Computed values

| Crystal | Symmetry | Theory | Result |
|---|---|---|---|
| Br<sub>4</sub>InRbZn | P2<sub>1</sub>/m | r2SCAN+SOC | valence spin splitting 0.00 meV; valence spin splitting coefficient α 0.00 eV Å; conduction spin splitting 0.00 meV; conduction spin splitting coefficient α 0.00 eV Å |
| Cu<sub>2</sub>Se<sub>3</sub>Te | Cc | r2SCAN+SOC | valence spin splitting 29 meV; valence spin splitting coefficient α 0.50 eV Å; conduction spin splitting 100 meV |
| O<sub>7</sub>SbY<sub>3</sub> | P-1 | r2SCAN+SOC | valence spin splitting 0.00 meV; valence spin splitting coefficient α 0.00 eV Å; conduction spin splitting 0.00 meV; conduction spin splitting coefficient α 0.00 eV Å |
| AsCuO<sub>4</sub>Rb<sub>2</sub> | P2<sub>1</sub>/m | r2SCAN+SOC | valence spin splitting 0.00 meV; valence spin splitting coefficient α 0.00 eV Å; conduction spin splitting 0.00 meV; conduction spin splitting coefficient α 0.00 eV Å |
| F<sub>5</sub>GaSr | I4/m | r2SCAN+SOC | valence spin splitting 0.00 meV; valence spin splitting coefficient α 0.00 eV Å; conduction spin splitting 0.00 meV; conduction spin splitting coefficient α 0.00 eV Å |
| BaBiNaO<sub>6</sub>Zr | F-43m | r2SCAN+SOC | valence spin splitting 0.00 meV; conduction spin splitting 0.00 meV |
| Cu<sub>3</sub>LaSe<sub>3</sub> | P-31m | r2SCAN+SOC | valence spin splitting 0.00 meV; valence spin splitting coefficient α 0.00 eV Å; conduction spin splitting 0.00 meV; conduction spin splitting coefficient α 0.00 eV Å |
| BaMgO<sub>7</sub>Si<sub>2</sub>Sr | P2<sub>1</sub> | r2SCAN+SOC | valence spin splitting 0.00 meV; conduction spin splitting 0.00 meV |
| BrFIRb | R3m | r2SCAN+SOC | valence spin splitting 0.00 meV; conduction spin splitting 7 meV; conduction spin splitting coefficient α 0.13 eV Å |
| CsAg2Br2F | P21/m | r2SCAN+SOC | valence spin splitting 0.00 meV; valence spin splitting coefficient α 0.00 eV Å; conduction spin splitting 0.00 meV; conduction spin splitting coefficient α 0.00 eV Å |
| SSeTl<sub>2</sub> | Fmmm | r2SCAN+SOC | valence spin splitting 0.00 meV; valence spin splitting coefficient α 0.00 eV Å; conduction spin splitting 0.00 meV; conduction spin splitting coefficient α 0.00 eV Å |
| Ag<sub>2</sub>C<sub>2</sub>O<sub>5</sub> | P1 | r2SCAN+SOC | valence spin splitting 15 meV; conduction spin splitting 0.00 meV |
| Cl<sub>4</sub>CsP | C2/m | r2SCAN+SOC | valence spin splitting 0.00 meV; valence spin splitting coefficient α 0.00 eV Å; conduction spin splitting 0.00 meV; conduction spin splitting coefficient α 0.00 eV Å |
| 6H-CdI2 | P3m1 | r2SCAN+SOC | valence spin splitting 0.00 meV; conduction spin splitting 0.00 meV; conduction spin splitting coefficient α 0.08 eV Å |
| Na3Sc2IrO6 | C2/m | r2SCAN+SOC | valence spin splitting 0.00 meV; valence spin splitting coefficient α 0.00 eV Å; conduction spin splitting 0.00 meV; conduction spin splitting coefficient α 0.00 eV Å |
| S<sub>8</sub>TeTi<sub>3</sub> | R-3m | r2SCAN+SOC | valence spin splitting 0.00 meV; valence spin splitting coefficient α 0.00 eV Å; conduction spin splitting 0.00 meV; conduction spin splitting coefficient α 0.00 eV Å |
| H<sub>8</sub>Rb<sub>3</sub>Re | I-42m | r2SCAN+SOC | valence spin splitting 2 meV; conduction spin splitting 0.00 meV |
| CsKCdH4 | Cmcm | r2SCAN+SOC | valence spin splitting 0.00 meV; valence spin splitting coefficient α 0.00 eV Å; conduction spin splitting 0.00 meV; conduction spin splitting coefficient α 0.00 eV Å |
| brownmillerite In<sub>2</sub>O<sub>5</sub>Sr<sub>2</sub> | - | r2SCAN+SOC | valence spin splitting 0.00 meV; conduction spin splitting 0.00 meV |
| La<sub>2</sub>N<sub>5</sub>TiV | Cmc2<sub>1</sub> | r2SCAN+SOC | valence spin splitting 0.00 meV; valence spin splitting coefficient α 0.08 eV Å; conduction spin splitting 0.00 meV |
| CdCl<sub>2</sub>H<sub>2</sub>S | Cmc2<sub>1</sub> | r2SCAN+SOC | valence spin splitting 3 meV; conduction spin splitting 0.00 meV |
| Ca<sub>4</sub>F<sub>14</sub>Zn<sub>3</sub> | P-62m | r2SCAN+SOC | valence spin splitting 0.00 meV; conduction spin splitting 0.00 meV |
| GeOSe | C2 | r2SCAN+SOC | valence spin splitting 0.00 meV; valence spin splitting coefficient α 0.11 eV Å; conduction spin splitting 27 meV |
| CaCdI<sub>4</sub> | C2/m | r2SCAN+SOC | valence spin splitting 0.00 meV; valence spin splitting coefficient α 0.00 eV Å; conduction spin splitting 0.00 meV; conduction spin splitting coefficient α 0.00 eV Å |
| C<sub>18</sub>H<sub>8</sub>O<sub>2</sub>S<sub>2</sub> | P2<sub>1</sub>/c | r2SCAN+SOC | valence spin splitting 0.00 meV; valence spin splitting coefficient α 0.00 eV Å; conduction spin splitting 0.00 meV; conduction spin splitting coefficient α 0.00 eV Å |
| Cl<sub>8</sub>Cs<sub>6</sub>Zn | R-3 | r2SCAN+SOC | valence spin splitting 0.00 meV; valence spin splitting coefficient α 0.00 eV Å; conduction spin splitting 0.00 meV; conduction spin splitting coefficient α 0.00 eV Å |
| AgFr<sub>2</sub>I<sub>6</sub>Sb | Fm-3m | r2SCAN+SOC | valence spin splitting 0.00 meV; valence spin splitting coefficient α 0.00 eV Å; conduction spin splitting 0.00 meV; conduction spin splitting coefficient α 0.00 eV Å |
| CsRbTiO3 | C2/c | r2SCAN+SOC | valence spin splitting 0.00 meV; valence spin splitting coefficient α 0.00 eV Å; conduction spin splitting 0.00 meV; conduction spin splitting coefficient α 0.00 eV Å |
| Ca<sub>3</sub>N<sub>6</sub>SnZr<sub>2</sub> | C2/m | r2SCAN+SOC | valence spin splitting 0.00 meV; valence spin splitting coefficient α 0.00 eV Å; conduction spin splitting 0.00 meV; conduction spin splitting coefficient α 0.00 eV Å |
| BiS<sub>3</sub>Sb | Pnma | r2SCAN+SOC | valence spin splitting 0.00 meV; valence spin splitting coefficient α 0.00 eV Å; conduction spin splitting 0.00 meV; conduction spin splitting coefficient α 0.00 eV Å |
| Rb(UO2)2(C2O4)2(OH)·2H2O | P21/m | r2SCAN+SOC | valence spin splitting 0.00 meV; valence spin splitting coefficient α 0.00 eV Å; conduction spin splitting 0.00 meV; conduction spin splitting coefficient α 0.00 eV Å |
| C<sub>6</sub>H<sub>9</sub>NO<sub>3</sub> | Pca2<sub>1</sub> | r2SCAN+SOC | valence spin splitting 0.00 meV; conduction spin splitting 0.00 meV |